Computed values

formula; symmetry; system; functional; remark; result; experiment
ScBr3; C2/m; -; r2SCAN+rVV10; -; "energy above hull 0.0 meV/atom; cohesive energy 4.12 eV/atom; density 3.92 g/cm³"; ScBr3 (R-3): cohesive energy 3.68 eV per atom (heats of formation), density 3.93 g/cm³
Chevrel phase Mo6HoSe8; -; -; r2SCAN; -; "unscreened plasma energy of free electrons 1.26 eV; least unscreened plasma energy over polarisations 0.83 eV; lowest plasmon 21.21 eV; sunlight absorbed by an opaque piece 60 %; daylight through a 10 nm film 27 %; width of hyperbolic range 0.00 eV"; -
ZnCuPt2La; I-4m2, #119; -; r2SCAN; -; "shear modulus 23.2 GPa; Young's modulus 65.5 GPa; Poisson ratio 0.41; density 11.5 g/cm³; hydrostatic bulk modulus 119 GPa; universal anisotropy index 0.27"; -
CdMnIn4S8; P-4; -; r2SCAN+rVV10; -; mean spins with what they induce (Mn) 5 μB; -
Mn4NdSi2; Cmmm, #65; (0 1 0) facet; RPBE; relaxed again to a b axis 7% shorter than its try's; "adsorption energy of H by RPBE -0.31 eV; adsorption energy of N by RPBE -0.80 eV; adsorption energy of H less that of N by RPBE 0.486 eV"; -
RhAgCs2F6; Fm-3m, #225; -; MS1; doubtful: it includes the strain energy of another functional's geometry; formation energy -2.1 eV per atom; -
AlBa3As3; Cmce, #64; -; r2SCAN+rVV10; -; "field gradient Vzz (Al) 0.47 ×10²¹ V/m²; field gradient's asymmetry (Al) 0.76; quadrupole coupling size (Al) 1.68 MHz; highest NQR line (Al) 0.463 MHz"; -
Ag4K4BrF15; Cm, #8; -; HSE06; -; "calculated least direct gap 2.42 eV; calculated band gap with spin-orbit coupling 2.25 eV"; -
AlCo2Tb2; Immm, #71; -; r2SCAN; -; "mean field temperature without 4f moments 556 K; magnon bandwidth 710 meV"; -
Al-terminated Ti3AlC2(0001)–V(110) interface; -; -; r2SCAN+rVV10; -; "work of separation 3.95 J/m²; work of adhesion (at most twice the metal's surface energy) 3.95 J/m²; contact angle 69 degrees; spacing 2.12 Å"; -
BiMgBa2Sb; Cmc21, #36; Cr-for-Mg substitution, Δμ at the growth limit of lowest defect ΔH_f; r2SCAN+rVV10 with HSE06 band edges; -; formation energy with Fermi level in mid gap 1.08 eV; -
Cs2Lu2Bi2S; I4/mmm; +1.6% uniaxial strain along [100]; r2SCAN; -; volume 38 Å³ per atom; -